Computed values

| crystal | space group | method | remark | heat of formation [eV/atom] |
|---|---|---|---|---|
| InAlBAs3 | Pmn21 | r²SCAN | - | -0.20 |
| V2Mo2C3 | I4/mmm | r²SCAN | - | -0.32 |
| Ge2Si | I4/mcm | r²SCAN | - | 0.62 |
| α-Sb5O7I | - | r²SCAN+rVV10 | - | -1.35 |
| Sn2Pb3Se2Te3 | R3m | r²SCAN+rVV10 | - | -0.47 |
| KLiSeO4 | F-43m | r²SCAN | - | -1.53 |
| Pt4Cu3Ge | I4/mmm | r²SCAN | - | -0.27 |
| WTi3C4 | Amm2 | r²SCAN+SOC | - | -0.24 |
| Co3Pt2Fe3 | R-3m | r²SCAN | - | -0.12 |
| AgIrVO6 | P-31c | r²SCAN | - | -1.25 |
| Zr4S5Se3 | Pm | BEEF-vdW | - | -1.52 |
| Ge7Si2C | R3m | DFT-LDA | doubtful: it includes the strain energy of another functional's geometry | 0.29 |
| La6Ge2TeSe3 | C2/m | r²SCAN+rVV10 | - | -1.83 |
| VZnC | I4/mmm | r²SCAN | - | -0.21 |
| ZrTe5 | Cmcm | r²SCAN+D4 | - | -0.58 |
| SiSeS | P21/c | HSE06+D3 | - | -0.61 |